First-principles data

Gd3NbO7 (space group P-1); DFT-r2SCAN; magnetic moment per formula unit: 0.00 μB
Mn₃AuZn₂ (space group No. 65); DFT-PBE (remark: another spin order may be lower); net magnetic moment: 9.87 μB per formula unit
VZn (space group No. 123); DFT-r2SCAN; total spin moment per formula unit: 0.00 μB
Ag₂PdO₃ (space group No. 185); DFT-r2SCAN; net magnetic moment: 0.00 μB per formula unit
BaSnTeSe (space group P4/nmm); optB86b-vdW; magnetic moment per formula unit: 0.00 μB
Ra₂CoB₆O₁₂ (space group No. 148); r2SCAN+U; total spin moment: 3.00 μB/formula unit
Cu6TaVS8 (space group F-43m); DFT-r2SCAN; total magnetic moment: 0.00 μB per formula unit
WBi (space group P4/nmm); r2SCAN+rVV10; net moment: 0.00 μB/formula unit
Na₅AuBi₂ (space group No. 25); r2SCAN+rVV10; magnetic moment: 0.00 μB/formula unit
fluorite AmO₂; PBEsol+SOC; magnetic moment: 4.66 μB/formula unit
Mn6CoNi (space group P-6m2); rev-vdW-DF2; magnetic moment: 0.20 μB per formula unit
Li₂ZnVF₇ (space group No. 74); DFT-r2SCAN (remark: another spin order may be lower); total spin moment: 2.00 μB/formula unit